Calculations on Au3O4 (No. 14) with r2SCAN yield a ΔE_hull of 50 meV atom⁻¹, an atomisation energy per atom of 3.18 eV atom⁻¹, a DOS at EF of 0.37 per eV per atom, an unenhanced Sommerfeld coefficient γ of 6.09 mJ/(mol K²), a density of 11.11 g/cc and a formation enthalpy with spin-orbit coupling of -0.113 eV atom⁻¹.
With PBEsol+DMFT, we obtain for W2Ni4Al3Ge3 (I4/mmm) a γel of 14.32 mJ/(mol K²).
Calculations on Pd6WNb (No. 25) with r2SCAN yield a ΔE_hull of 61 meV atom⁻¹, an atomisation energy per atom of 5.10 eV atom⁻¹, a DOS at EF of 0.58 per eV per atom, an unenhanced Sommerfeld coefficient γ of 11.04 mJ/(mol K²), a density of 12.63 g/cc and a formation enthalpy with spin-orbit coupling of -0.226 eV atom⁻¹.
Calculations on Na5Ho4Si4O16F (I-4) with r2SCAN yield a lattice vibrational entropy at 50 K of 39 J/(mol K), a lattice vibrational entropy at 100 K of 153 J/(mol K), a lattice vibrational entropy at 200 K of 399 J/(mol K), a lattice vibrational entropy at 298 K of 600 J/(mol K), a lattice vibrational entropy at 600 K of 1035 J/(mol K) and a lattice vibrational entropy at 1000 K of 1395 J/(mol K).
With PBEsol+DMFT at 600 K with a fixed double counting, we obtain for Ni2Co13 (No. 2) a proportion of states on the magnetic ions at the poorer edge of the DMFT band gap, defined as 0 if the gap is absent or set by a broad band of 0.00 % and an electronic heat capacity coefficient by DMFT of 708 mJ/(mol K²).
Calculations on Al2Mg2Ca (No. 139) with r2SCAN yield a ΔE_hull of 95 meV atom⁻¹, an atomisation energy per atom of 2.66 eV atom⁻¹, a DOS at EF of 0.47 per eV per atom, an unenhanced Sommerfeld coefficient γ of 5.60 mJ/(mol K²) and a density of 1.97 g/cc.
Calculations on Au10In3 with 4 of 20 Au atoms replaced by Fe with r2SCAN (remark: it fails the test of stability) yield a volume change relative to the constituent elements of -5.11 %, an enthalpy of formation of -0.0547 eV/atom and an energy above the convex hull of competing phases of 0.0763 eV/atom.
With PBEsol+DMFT, we obtain for CrV3B8 (No. 191) a γel of 18.72 mJ/(mol K²).
With r2SCAN, we obtain for Ca2Co2Ga3 (C2/m) a ΔE_hull of 122 meV atom⁻¹, an atomisation energy per atom of 3.45 eV atom⁻¹, a DOS at EF of 0.47 per eV per atom, an unenhanced Sommerfeld coefficient γ of 7.70 mJ/(mol K²) and a density of 5.24 g/cc.
Calculations on In2Rh4Mg2B (No. 139) with r2SCAN yield a ΔE_hull of 44 meV atom⁻¹, an atomisation energy per atom of 4.55 eV atom⁻¹, a DOS at EF of 0.26 per eV per atom, an unenhanced Sommerfeld coefficient γ of 5.40 mJ/(mol K²) and a density of 8.56 g/cc.
Calculations on ZnBe2Te3 (Cmc21) with r²SCAN, quasi-harmonic to first order, at constant pressure, with the electrons' part, if any yield a r2SCAN isobaric heat capacity at 300 K of 133.2 J/(mol K).
With r²SCAN, harmonic, we obtain for Mg2SiO4 (dimagnesium silicate) (No. 1) a ratio of the frequencies just above and just below the lowest phonon gap in r2SCAN (1 for a gapless spectrum) of 1.03, a r2SCAN-calculated energy of zero-point motion of 86.6 meV atom⁻¹ and a vibrational contribution to the entropy at 298 K using the r²SCAN functional of 101.5 J/(mol K). Experiment gives Mg2SiO4 (forsterite, Pnma) a standard entropy of 95.14 J/(mol K) (298 K).
With r2SCAN, we obtain for SnAlSc6 (No. 123) a ΔE_hull of 25 meV atom⁻¹, an atomisation energy per atom of 4.25 eV atom⁻¹, a DOS at EF of 0.81 per eV per atom, an unenhanced Sommerfeld coefficient γ of 15.36 mJ/(mol K²), a density of 3.83 g/cc and a formation enthalpy with spin-orbit coupling of -0.378 eV atom⁻¹.
Calculations on In2S3 (diindium trisulfide) (No. 148) with r2SCAN yield a lattice vibrational entropy at 50 K of 19.5 J/(mol K), a lattice vibrational entropy at 100 K of 56.0 J/(mol K), a lattice vibrational entropy at 200 K of 119.0 J/(mol K), a lattice vibrational entropy at 298 K of 163.5 J/(mol K), a lattice vibrational entropy at 600 K of 247.0 J/(mol K) and a lattice vibrational entropy at 1000 K of 310.0 J/(mol K). As measured, In2S3 (I41/amd) has a standard entropy of 163.6 J/(mol K) (298.15 K).
With r2SCAN, we obtain for MnHf4N5 (I4/m) a ΔE_hull of 21 meV atom⁻¹, an atomisation energy per atom of 6.94 eV atom⁻¹, a DOS at EF of 0.19 per eV per atom, an unenhanced Sommerfeld coefficient γ of 4.4 mJ/(mol K²), a density of 12.17 g/cc and a formation enthalpy with spin-orbit coupling of -1.675 eV atom⁻¹.
With r2SCAN, we obtain for Au2Pd5Ta (No. 139) a ΔE_hull of 0.0 meV atom⁻¹, an atomisation energy per atom of 4.75 eV atom⁻¹, a DOS at EF of 0.37 per eV per atom, an unenhanced Sommerfeld coefficient γ of 7.04 mJ/(mol K²), a density of 14.6 g/cc and a formation enthalpy with spin-orbit coupling of -0.339 eV atom⁻¹.
With PBEsol+DMFT, we obtain for NbMoRuCo3 (R3m) a γel of 34.812 mJ/(mol K²).
Calculations on FeNbSi2 (No. 55) with r2SCAN yield a ΔE_hull of 31 meV atom⁻¹, an atomisation energy per atom of 5.59 eV atom⁻¹, a DOS at EF of 0.50 per eV per atom, an unenhanced Sommerfeld coefficient γ of 4.72 mJ/(mol K²) and a density of 6.49 g/cc.
Calculations on Co4CuTa (No. 216) with PBEsol+DMFT yield a γel of 42.792 mJ/(mol K²).
Calculations on CsTe (No. 55) with r2SCAN yield a frequency of the lowest Γ-point optical mode (negative values denote imaginary frequencies) of 26.20 1/cm, a linear CTE α_avg (300 K) of 39.44 10⁻⁶/K, a Grüneisen constant γ at 300 K of 1.680, a constant-pressure heat capacity at 300 K of 52.32 J/(mol K) and a standard entropy at 298.15 K of 114.74 J/(mol K).
With PBEsol+DMFT, we obtain for Ti2HfTe6 (No. 162) (-3% biaxial strain in the (0001) plane) a γel of 11.133 mJ/(mol K²).
With PBEsol+DMFT, we obtain for RuCo3Ni2 (P3m1) a γel of 69.90 mJ/(mol K²).
With r2SCAN, we obtain for amorphous Fe71B23Ge6 (remark: a learned potential made the glass) a vibrational contribution to the entropy at 300 K of 2.98 k_B per atom and a zero-point energy (ZPE) of 50.4 meV atom⁻¹.
With r²SCAN+DMFT at 600 K with a fixed double counting, we obtain for Co2Si (dicobalt silicide) (No. 62) a proportion of states on the magnetic ions at the poorer edge of the DMFT band gap, defined as 0 if the gap is absent or set by a broad band of 0.00 % and an electronic heat capacity coefficient by DMFT of 10.5 mJ/(mol K²).
Calculations on AgYSrTe2Se (No. 63) with r²SCAN+rVV10 yield a lattice vibrational entropy at 50 K of 44.4 J/(mol K), a lattice vibrational entropy at 100 K of 114.0 J/(mol K), a lattice vibrational entropy at 200 K of 206.4 J/(mol K), a lattice vibrational entropy at 298 K of 264.0 J/(mol K), a lattice vibrational entropy at 600 K of 367.2 J/(mol K) and a lattice vibrational entropy at 1000 K of 443.4 J/(mol K).
With PBEsol+DMFT, we obtain for CoRu3MoTi3 (No. 99) a γel of 34.360 mJ/(mol K²).
With r2SCAN, we obtain for TaHf3N (No. 221) a ΔE_hull of 82 meV atom⁻¹, an atomisation energy per atom of 7.13 eV atom⁻¹, a DOS at EF of 0.50 per eV per atom, an unenhanced Sommerfeld coefficient γ of 5.90 mJ/(mol K²), a density of 13.86 g/cc and a formation enthalpy with spin-orbit coupling of -0.763 eV atom⁻¹.
With r2SCAN, we obtain for amorphous Fe65Nb20Si15 (remark: a learned potential made the glass; some cells are partly ordered) a vibrational contribution to the entropy at 300 K of 3.48 k_B per atom and a zero-point energy (ZPE) of 38.6 meV atom⁻¹.
Calculations on Li3Mn3RhS8 (R-3m) with r2SCAN yield a ΔE_hull of 33 meV atom⁻¹, an atomisation energy per atom of 3.91 eV atom⁻¹, a DOS at EF of 0.30 per eV per atom, an unenhanced Sommerfeld coefficient γ of 10.6 mJ/(mol K²) and a density of 3.58 g/cc.
With PBEsol+DMFT, we obtain for ZnNiNa2O4 (No. 10) (+2.4% uniaxial strain along [100], other dimensions held) a γel of 7.864 mJ/(mol K²).
Calculations on Ni2YGeSi (No. 107) with r2SCAN yield a ΔE_hull of 0.0 meV atom⁻¹, an atomisation energy per atom of 5.19 eV atom⁻¹, a DOS at EF of 0.61 per eV per atom, an unenhanced Sommerfeld coefficient γ of 7.20 mJ/(mol K²) and a density of 6.65 g/cc.
With r²SCAN, harmonic, at constant volume, we obtain for SnPt2Cs (No. 194) a molar heat capacity at constant volume at 298 K (harmonic, r²SCAN) of 97.6 J/(mol K).